Calculated properties

## BaPb3 (space group P63/mmc)
r2SCAN+rVV10 results
cell volume: 268.0 Å³
number of formula units Z: 2
volume per atom: 33.50 Å³

## Aurivillius-phase barium bismuth tantalate (space group I4/mmm)
r2SCAN results
cell volume (Z = 2): 383.9 Å³

## BaW2TeO9 (space group P21)
r2SCAN results
cell volume: 367.4 Å³
number of atoms in the cell: 26
volume per atom: 14.13 Å³

## Cs3LaLu2S6 (space group Cm)
PET-OMat-S (machine-learned potential) results
cell volume: 715.3 Å³
number of atoms in the cell: 24